MACE-MPA-0 (machine-learned potential) run on HfVTi2O8 (No. 3) finished: unit-cell volume = 148.3 Å³, number of atoms in the cell = 12
r2SCAN run on IrPtInSb (No. 31) finished: unit cell volume = 159.3 Å³, number of formula units Z = 2, volume per atom = 19.91 Å³
HSE06 run on UPtCu4 (No. 216) finished: cell volume V (Z = 4) = 337.9 Å³, volume per atom = 14.08 Å³
rigid-ion Morse (force field) run on Zn3MnO4 (Pm-3m) finished: volume of the conventional unit cell = 76.16 Å³, number of formula units Z = 1, volume per atom = 9.520 Å³
PBE run on LiPd2As (No. 225) finished: conventional cell volume (Z = 4) = 233.0 Å³, volume per atom = 14.56 Å³
r2SCAN run on TlAgF2 (No. 123) finished: conventional cell volume = 72.44 Å³, number of atoms in the cell = 4, volume per atom = 18.11 Å³
PBEsol run on ZrAgCu (No. 187) finished: conventional cell volume (Z = 1) = 49.30 Å³, volume per atom = 16.43 Å³
r2SCAN+rVV10 run on Ca5Bi3H (No. 193) finished: unit-cell volume (Z = 2) = 496.6 Å³
PBE+U run on NaPbFe2F9 (No. 15) finished: cell volume = 721.8 Å³, number of formula units Z = 4
PET-OMat-S (machine-learned potential) run on ordered Si0.5Sn0.5 (No. 221) finished: cell volume (2 atoms) = 43.05 Å³
SevenNet-0+D3(BJ) (machine-learned potential) run on CsKH2I4 (No. 97) finished: unit cell volume = 620.3 Å³, number of atoms in the cell = 16
r2SCAN run on BaSr2V3O9 (No. 164) (remark: doubtful: the cells may be in different spin or electronic states, so their differences needn't come from the stated change) finished: unit cell volume = 172.7 Å³, number of formula units Z = 1
r2SCAN run on BaFe2As2 (I4/mmm) finished: cell volume V (10 atoms) = 215.2 Å³
r2SCAN run on BiCdO2Br (No. 63) finished: cell volume V = 388.8 Å³, number of formula units Z = 4, volume per atom = 19.44 Å³
r2SCAN run on tetragonal yttrium oxide chloride finished: conventional cell volume (6 atoms) = 101.5 Å³, volume per atom = 16.91 Å³
r2SCAN run on Ba2Lu2O5 (No. 46) finished: unit cell volume = 640.6 Å³, number of formula units Z = 4